Simulation summary

Cu6GeMoS8 [No. 186] by r2SCAN + spin-orbit coupling => valence spin splitting 0.00 meV, valence spin splitting coefficient α 0.06 eV Å, conduction spin splitting 8 meV
C10H4ClMnO4S [No. 2] by r2SCAN + spin-orbit coupling => valence spin splitting 0.00 meV, valence spin splitting coefficient α 0.00 eV Å, conduction spin splitting 0.00 meV, conduction spin splitting coefficient α 0.00 eV Å
Cs2PdBr2Cl2 [Cmmm] by r2SCAN + spin-orbit coupling => valence spin splitting 0.00 meV, valence spin splitting coefficient α 0.00 eV Å, conduction spin splitting 0.00 meV, conduction spin splitting coefficient α 0.00 eV Å
CaAl4S7 [No. 31] by r2SCAN + spin-orbit coupling => valence spin splitting 0.00 meV, conduction spin splitting 0.00 meV